Computed values

C16H12Cl2O4 (P-1, no. 2) / r2SCAN+rVV10 / effective mass of electrons 8.20 mₑ
GeNb2O6 (Cc, no. 9) / r²SCAN / effective mass of electrons 2.90 mₑ
C8H5CuN2O2 (P21/c, no. 14) / r2SCAN+rVV10 / effective mass of electrons 1.80 mₑ
C6H22Br4N2Sn (P-1), at 3 GPa / r2SCAN+D3(BJ) / effective mass of electrons 1.08 mₑ